Computed values

At the r²SCAN level, Al2Au12Ag5 (Immm) shows an Im ε_inter at ħω = 3 eV of 6.5 and an Im ε_inter at ħω = 5 eV of 4.3. At the r²SCAN level, Zr6PtGa (Pm-3) shows a plasma energy of 3.33 eV, a root-mean-square Fermi velocity of 2.75 ×10⁵ m/s, a ρ·λ of 14.0 ×10⁻¹⁶ Ω m² and a transport spin polarisation of 3 %. At the HSE level, CdZnCa2P2 (P2/m) (superlattice period 2 + 2) shows a median energy of optical transitions of 4.174 eV. At the r2SCAN+rVV10 shifted to the HSE06 gap level, C7H6Br2N4Zn (P21/c) shows a direct absorption onset at α = 1 μm⁻¹ of 4.40 eV, a calculated absorption onset relative to the band gap of 0.18 eV, a direct absorption onset at α = 10 μm⁻¹ of 4.70 eV, an α_direct at λ = 589 nm of 0.00 per μm and a η_max of an ideal 0.5 μm thick solar cell (direct transitions only) of 0.0 %. At the r2SCAN+rVV10 with HSE06 band edges level, P21/m HfS3(001) on I-42d CuBS2(101) shows a band offset VBM(film) − VBM(substrate) of -1.02 eV and a band offset CBM(film) − CBM(substrate) of -1.82 eV. At the r2SCAN+rVV10 with HSE06 band edges level, P4/nmm PrSF(001) on Pm-3m BaSnO3(100), fit 3 (remark: 4f levels left out) shows a band offset VBM(film) − VBM(substrate) of 1.25 eV and a band offset CBM(film) − CBM(substrate) of 0.738 eV. According to r²SCAN, PdErSb (F-43m) (T/K = 600) has a median mean free path of heat carriers of 15 nm, a median velocity of the phonons responsible for heat conduction of 2.1 km s⁻¹ and a median phonon scattering time for heat-carrying modes of 6.8 ps. According to RPA@r2SCAN, Ru3Sb2 (P-3m1) has an enthalpy of formation of 0.2 eV/atom. According to AMSET without the carriers' screening of phonons (r2SCAN's bands fitted to HSE06's, with spin-orbit coupling), orthorhombic stannous tungstate has a polar optical phonon (POP) fraction of intrinsic electron scattering at 900 K of 88 %, a thermoelectric power factor (PF) anisotropy ratio, best/worst axis, with electron doping optimised for the best axis (AMSET, T = 900 K) of 29.5, a peak n-type thermoelectric power factor S²σ at 900 K along the most favorable axis, from AMSET of 5.4 μW/(cm K²), an electrical conductivity σ calculated with AMSET for 10¹⁹ cm⁻³ electron doping at 900 K of 2 S/cm and an electron mobility at n = 10¹⁹ cm⁻³ and 900 K (AMSET) of 1 cm2/V·s. At the r2SCAN+U level, NiTi4O20P4 (P21/c) shows a local magnetic moment on Ni of 1.77 μ_B. According to r2SCAN+rVV10, C9H12O8Zn (P-1) has a density-of-states mass of conduction electrons of 4.3 m₀, an effective density of states at the conduction band edge at 300 K of 2.2e+20 cm^-3, a gap to the next-higher conduction band of 0.57 eV, a hole mass of 30 m₀, a density of states effective mass of holes of 12 m₀ and a 300 K effective density of valence-band states NV of 1.1e+21 cm^-3. According to r2SCAN+rVV10, NbCrS5 (P21/m) has a local magnetic moment on Cr of 2.58 μ_B and a local magnetic moment on Nb of 0.05 μ_B. According to GGA-PBEsol, beta-tungsten(VI) oxide (Pbcn) (at 12 GPa) has a lowest q = 0 optical phonon frequency ν_opt (minus sign if imaginary) of -106.5 1/cm. At the r²SCAN level, Cr4VHf (F-43m) shows a bandgap calculated with spin–orbit coupling (SOC) of 0.00 eV. At the r²SCAN level, Nb2MnFe5B2 (P4/mbm) shows a net spin moment of 0.0 μB per atom. At the PET-MAD-S 1.6 (machine-learned potential) level, Al2SnN (P63/mmc) (remark: doubtful: it relaxed to a cell whose proportions differ from the given one's by over 8%) shows an enthalpy of formation of -0.2 eV/atom. At the r²SCAN level, Zn5Cu4La2 (Fmmm) (remark: metallic, and in good metals electrons carry most of the heat) shows a bulk modulus divided by modulus of rigidity of 2.30, a longitudinal speed of sound of 4.33 km s⁻¹, a sound velocity vT (shear mode) of 2.27 km s⁻¹, an average elastic wave velocity vm of 2.54 km s⁻¹, a Debye temperature θD of 291 K and an amorphous limit of the lattice thermal conductivity of 0.73 W/(m K). According to r²SCAN, CuMnZrSi2 (I-4m2) has a Si 3p electron count per atom (filled states) of 3.2 and an occupied Si 3p band centre relative to EF of -4.06 eV. According to r2SCAN+rVV10, melt-quenched amorphous C95H5 (3.186 g/cc) (remark: a learned potential made the glass; the glass is under strong stress) has a Cahill minimum lattice thermal conductivity at 300 K of 1.8 W/(m K), a Cahill-Pohl lower limit to the thermal conductivity at high T of 6.2 W/(m K), a longitudinal sound velocity of 16.1 km s⁻¹ and a shear wave speed of 10.3 km s⁻¹. At the BEEF-vdW level, Al2Mg3Si3O12 (Ia-3d) (remark: without LO-TO splitting) shows an ω_max(Γ) of 1023 1/cm. According to MS0, Hf2N2Se (P63/mmc) (+0.8% biaxial strain in the (0001) plane) has a me* of 0.43 m₀. At the r2SCAN+rVV10 level, Tl2RhCl6 (R-3) shows a Tl-6s N(EF) per eV per Tl atom of 0.31, a Tl-6p N(EF) per eV per Tl atom of 0.034, a Rh-4d N(EF) per eV per Rh atom of 1.85 and a Cl-3p N(EF) per eV per Cl atom of 0.39. At the r²SCAN level, AlCuPtNi (F-43m) shows a spontaneous magnetization of 0.049 T and a degree of spin polarisation at the Fermi energy of -11 %. At the HSE level, Cu2Mg2Ca3As4 (P-3m1) shows a calculated minimum vertical gap between the valence and conduction bands of 1.46 eV and a bandgap calculated with spin–orbit coupling (SOC) of 0.87 eV. According to r2SCAN with HSE06 band edges, interstitial Po in PoO2 (Fm-3m) has a ZPL of the conduction-band-to-defect transition (initial charge state +5) of 1.65 eV, a lattice reorganization energy λ (e⁻ capture, initial q = +5) of 0.20 eV, a PL band maximum ħω_max for radiative capture of a CBM electron in charge state +5 of 1.45 eV and an emission FWHM at 300 K for electron capture in charge state +5 of 0.37 eV. At the r²SCAN level, barium metal (Ba) (Fddd) shows a Ba 5p electron count per atom (filled states) of 6.0 and an occupied Ba 5p band centre relative to EF of -14.75 eV. According to r²SCAN, Ni4BaAs3 (P4/mmm) has an average Bader volume of Ba of 25.8 Å^3, an average Bader volume of Ni of 12.7 Å^3 and an average Bader volume of As of 21.0 Å^3. According to r2SCAN+rVV10, GeBN2Cl (P1) has a D_calc of 2.87 g/cm^3, an E_hull (compound itself excluded from the hull) of 31 meV/atom and a crystal binding energy relative to isolated atoms of 5.16 eV/atom. At the r²SCAN level, GaNaSiO4 (P63) shows a mean atomic volume of 13 Å3/atom. According to r²SCAN, ReTcO6 (Fm-3m) has a D_calc of 6.03 g/cm^3, an E_hull (compound itself excluded from the hull) of 4 meV/atom, a crystal binding energy relative to isolated atoms of 5.47 eV/atom and a DOS at EF of 0.24 per eV per atom. According to r2SCAN+rVV10, Fm-3m Ag(100) on Pnma SrZnO2(100), fit 4 has a shortest nearest-neighbor distance across the interface of 2.38 Å and an interface dipole of 0.491 eV. At the r2SCANh level, HfAg2Cs2S4 (C222) shows a calculated Eg (direct) of 3.625 eV.